Calculated properties

Formula & Symmetry & System & Functional & Remark & Result \\
\hline
Ga2O3 & - & Ar migration by the interstitial mechanism, β-phase, charge 0 & r²SCAN & this method missed its lab check & barrier height for migration in the [0 1 0] direction 0.31 eV \\
bulk 2H-tungsten disulfide & - & interstitial fluorine diffusion, q=-1 & CCSD(T) embedded in RPA+ & r2SCAN's barrier changed by -0.12 eV from the smaller supercell to the larger, so it may not be converged in the cell's size; The program warned of gap_may_close; this method missed its lab check & migration energy within the (0 0 1) plane 1.34 eV \\
gallium arsenide (GaAs) & - & interstitial bromine diffusion, q=-1 & CCSD(T) embedded in RPA+ & not checked against measurements & activation energy for 3D migration 0.81 eV \\
ZnO & - & He migration by the interstitial mechanism, wurtzite, charge 0 & RPA+ on HSE06's orbitals & this method missed its lab check & barrier height for migration in the [0 0 1] direction 0.98 eV \\
cuprite cuprous oxide & - & interstitial carbon diffusion, q=0 & r²SCAN & In r2SCAN the search met a form with two or more host atoms on other elements' sites, 1.3 eV under the path's top & migration barrier for 3D diffusion 1.34 eV \\
SiC & F-43m & Ag migration by the interstitial mechanism, 3C, charge +1 & HSE & - & migration barrier for 3D diffusion 1.12 eV \\